compound	symmetry	system	functional	elastic strain energy [meV per atom]	shearing stress (τ) [GPa]
rhombohedral Mg2STe	R3m, rhombohedral	+4.5% shear, axes [1-100] and [0001]	DFT-r2SCAN	2.358	0.611